Simulation summary

We ran r2SCAN on CaPa2MoO8 (Cmmm, No. 65) and found that its unit cell volume (24 atoms) is 342.5 Å³ and its volume per atom is 14.27 Å³.
When Lu3Y2P4 (R-3m, No. 166) is calculated with PBE, the cell volume V (hexagonal axes, 54 atoms) is 1257 Å³.
We ran PBE+D3 on K2CuNbS4 (Fddd, No. 70) and found that its unit cell volume (Z = 8) is 1610 Å³.
We ran PBE on VNb2CN2 (P-6m2, No. 187) and found that its conventional cell volume (Z = 1) is 62.42 Å³.
We ran PBEsol on WRuCu2Al6 (Amm2) and found that its unit-cell volume (20 atoms) is 279.2 Å³.
We ran r2SCAN on ScMoN3 (C2/m, No. 12) and found that its unit cell volume (20 atoms) is 256.8 Å³ and its volume per atom is 12.84 Å³.
When wurtzite GaN (P63mc, No. 186) is calculated with PBE, the unit-cell volume is 47.03 Å³ and the number of formula units Z is 2.
We ran r2SCAN on LiNiSi (P4/nmm, No. 129) and found that its volume of the unit cell is 86.94 Å³, its number of atoms in the cell is 6 and its volume per atom is 14.49 Å³.
We ran PBEsol on Ni20B6Sn3 (Fm-3m) and found that its volume of the conventional unit cell is 1177 Å³ and its number of atoms in the cell is 116.
We ran PBEsol on Cu4Sn2Se3STe2 (P1, No. 1) and found that its volume of the unit cell is 284.8 Å³ and its number of formula units Z is 1.
We ran r2SCAN on LiYS2 (R-3m, No. 166) and found that its cell volume (hexagonal axes, 12 atoms) is 245.2 Å³.
When BaTiO3 (Amm2) is calculated with rigid-ion Morse (force field) (remark: doubtful), the volume of the conventional unit cell (10 atoms) is 128.2 Å³.
When PdAuNiSn2 (P3m1, No. 156) is calculated with r2SCAN, the unit cell volume is 92.02 Å³, the number of atoms in the cell is 5 and the volume per atom is 18.40 Å³.
We ran r2SCAN on TaSi3C4 (P3m1) and found that its volume of the unit cell is 180.3 Å³ and its number of atoms in the cell is 16.
We ran LDA on MgI2 (R-3m) and found that its unit-cell volume (hexagonal axes, 18 atoms) is 588.6 Å³.
When La4Cu6MgS10 (P-1, No. 2) is calculated with r2SCAN, the unit cell volume (21 atoms) is 407.6 Å³.
We ran SevenNet-l3i5 (machine-learned potential) on V2Pt3Zn (P4/mmm) and found that its conventional cell volume is 86.38 Å³ and its number of atoms in the cell is 6.
We ran LDA on zinc-blende MgSe (F-43m) and found that its volume of the conventional unit cell (8 atoms) is 202.7 Å³.
When Mg4LaSi3 (P4/mmm, No. 123) is calculated with r2SCAN+SOC, the unit cell volume is 170.9 Å³ and the number of atoms in the cell is 8.
We ran r2SCAN on VWO5 (I4mm) and found that its unit cell volume (Z = 2) is 231.7 Å³ and its volume per atom is 16.55 Å³.
We ran r2SCAN+SOC on BeZnSi2As4 (I-4) and found that its unit cell volume (16 atoms) is 322.8 Å³.
We ran r2SCAN on Li3RhH4 (Cmcm, No. 63) and found that its unit cell volume is 292.8 Å³ and its number of formula units Z is 4.
We ran PBE on AlTaO4 (Cmmm, No. 65) and found that its volume of the conventional unit cell (12 atoms) is 126.8 Å³.
We ran r2SCAN on ScSe (P63/mmc, No. 194) and found that its unit-cell volume (Z = 2) is 82.54 Å³ and its volume per atom is 20.63 Å³.